Simulation summary

crystal & symmetry & theory & result \\
\hline
tetragonal TaRh & P4/nmm, #129 & r²SCAN & unit-cell volume 64.08 Å³; number of atoms in the cell 4 \\
orthorhombic ordered Cs0.25Rb0.5K0.25H & Cmmm, #65 & PBEsol & volume of the conventional unit cell (16 atoms) 417.3 Å³ \\
monoclinic Zn2SSe & Cm, #8 & MACE-MPA-0 (machine-learned potential) & volume of the conventional unit cell 350.7 Å³; number of formula units Z 4 \\
orthorhombic Cu2MnHfS4 & Fmm2, #42 & SevenNet-0+D3(BJ) (machine-learned potential) & volume of the conventional unit cell (Z = 4) 619.5 Å³ \\
WZ aluminum arsenide & - & MS2 & unit cell volume 91.90 Å³; number of formula units Z 2 \\
BaSrSTe & R3m & r²SCAN & unit cell volume (hexagonal axes) 422.7 Å³; number of formula units Z 3 \\
orthorhombic Sc3Ru2Co & Cmmm, #65 & r²SCAN & volume of the conventional unit cell 190.3 Å³; number of formula units Z 2 \\
orthorhombic Ta3W2B & Cmcm, #63 & r²SCAN & unit cell volume (Z = 4) 359.8 Å³ \\
alpha-YbAlB4 & - & PBEsol & unit cell volume (Z = 4) 233.3 Å³; volume per atom 9.720 Å³ \\
rhombohedral Sr2Mg6AgZn & R-3m, #166 & r²SCAN & unit cell volume (hexagonal axes, Z = 3) 829.2 Å³ \\
orthorhombic Hf3SiN & Cmcm, #63 & r²SCAN & unit cell volume (20 atoms) 316.3 Å³ \\
monoclinic AgHg2GaSe3S & Cm, #8 & PBEsol & volume of the conventional unit cell 409.5 Å³; number of formula units Z 2; volume per atom 25.59 Å³ \\
monoclinic W2Mo2S2Te5Se & Cm, #8 & rev-vdW-DF2 & unit cell volume 563.5 Å³; number of formula units Z 2; volume per atom 23.48 Å³ \\
tetragonal Pt3Ni & P4/mmm, #123 & PBEsol & cell volume V 55.84 Å³; number of atoms in the cell 4 \\
SnIr2O6 & C2/m & r²SCAN+rVV10 & volume of the conventional unit cell 196.7 Å³; number of formula units Z 2; volume per atom 10.93 Å³ \\
tetragonal FeCo2Pd2 & I4/mmm, #139 & r²SCAN & unit cell volume (10 atoms) 128.7 Å³ \\
zinc-blende aluminium phosphide & - & revPBE & cell volume 169.6 Å³; number of formula units Z 4; volume per atom 21.20 Å³ \\
cubic bismuth monotelluride (BiTe) & Fm-3m, #225 & PBEsol & cell volume V (Z = 4) 260.6 Å³; volume per atom 32.57 Å³ \\
orthorhombic NbRuAl & Cmcm, #63 & r²SCAN & volume of the conventional unit cell (12 atoms) 189.3 Å³; volume per atom 15.78 Å³ \\
Hf3TiRh4As4 & P-43m & PET-OMAD-S (machine-learned potential) & unit-cell volume 212.9 Å³; number of formula units Z 1 \\
LaRh2B2C & I4/mmm & PBEsol & volume of the conventional unit cell 152.2 Å³; number of formula units Z 2; volume per atom 12.69 Å³ \\
monoclinic SrMnCl6 & C2/c, #15 & r²SCAN+U+rVV10 & unit cell volume 777.3 Å³; number of atoms in the cell 32; volume per atom 24.29 Å³ \\
LaCuIn2Si & Imm2 & HSE06 & unit-cell volume 220.9 Å³; number of formula units Z 2 \\
orthorhombic germanium monosulfide & Pnma, #62 & rev-vdW-DF2 & cell volume V (Z = 4) 167.3 Å³ \\